r²SCAN predicts that orthorhombic Nb₅Si₂ (space group Fmmm) has a ρ of 7.41 g/cm3, an energy relative to competing phases of 80 meV/atom, a cohesive energy E_c of 6.41 eV/atom and a total DOS at the Fermi energy of 0.73 per eV per atom.